compound & space group & case & method & remark & result \\
\hline
MnZnO₂ & Pna2₁, orthorhombic & - & r2SCAN+U & - & formation energy from the elements -1.83 eV/atom \\
Co2PdTe4 & Fd-3m & - & r²SCAN & - & interband ε_2 at 3 eV 14; interband ε_2 at 5 eV 5.9 \\
1T-MnSe₂ & - & - & mBEEF & - & computed bandgap 0.00 eV \\
ScSbS₂ & P1, triclinic & - & PET-MAD-S 1.6 (machine-learned potential) & doubtful & shear modulus (VRH average) 13.74 GPa; VRH-averaged elastic modulus E 36.33 GPa; isotropic Poisson ratio (VRH) 0.322; polycrystalline longitudinal sound velocity 3.721 km s⁻¹; speed of sound (shear waves, polycrystal) 1.907 km s⁻¹; Debye temperature from elastic constants 216.4 K \\
InAl3Sb4 & P-43m & In vacancy & r2SCAN+rVV10 with HSE06 band edges & - & no. of unpaired electrons for defect charge 0 3; no. of unpaired electrons for defect charge -1 2; no. of unpaired electrons for defect charge -2 1; no. of unpaired electrons for defect charge -3 0.00 \\
Co₃Rh₃Mo₂ & Amm2, orthorhombic & - & TM & doubtful: it includes the strain energy of another functional's geometry & formation energy from the elements -0.10 eV/atom \\
HfZrIr2 & Cmcm & - & r²SCAN & - & Zr quadrupolar coupling constant C_Q (absolute value) 14.1 MHz; highest NQR transition frequency for Zr 4.12 MHz \\
C20H20F6PS12 & P1 & - & r2SCAN+rVV10 & - & unscreened intraband plasma energy 0.68 eV; minimum principal-axis bare plasma energy ħω_p,min 0.03 eV; ħω of the lowest plasmon 0.59 eV; interband threshold energy E_ib 2.77 eV; transparency window width above the plasmon energy 2.17 eV; solar absorptance at zero transmittance 87 % \\
Bi₂Se₃ & P3̄m1, trigonal & - & HSE06+D3 & - & total magnetic moment per atom 0.00 μB per atom \\
ordered Ga₀.₄Al₀.₆Sb & I4̄m2, tetragonal & - & PET-MAD-S 1.6 (machine-learned potential) & - & minimum optical phonon frequency ω_min at the Γ point (imaginary modes negative) 44.70 cm⁻¹; direction-averaged lattice contribution to the thermal conductivity at 300 K 31.72 W m-1 K-1; κ_L perpendicular to c at 300 K 35.55 W m-1 K-1; mean phonon thermal conductivity κ_ph at 300 K, excluding phonon-isotope scattering 32.23 W m-1 K-1 \\
KW3Te3 & P63/m & - & r2SCAN+rVV10 & - & total magnetic moment per atom 0.00 μB per atom \\
Ni₂Y₂O₇ & Fd3̄m, cubic & - & HSE & - & isotropic Poisson ratio (VRH) 0.254; polycrystalline longitudinal sound velocity 8.104 km s⁻¹; speed of sound (shear waves, polycrystal) 4.654 km s⁻¹; Debye temperature from elastic constants 701.2 K \\